First-principles data

cubic HfCo₄Ga [F4̄3m] | r²SCAN | PDOS(EF) of hafnium 5d orbitals per eV per atom of Hf: 0.74 | PDOS(EF) of cobalt 3d orbitals per eV per atom of Co: 1.57 | PDOS(EF) of gallium 4s orbitals per eV per atom of Ga: 0.047 | PDOS(EF) of gallium 4p orbitals per eV per atom of Ga: 0.86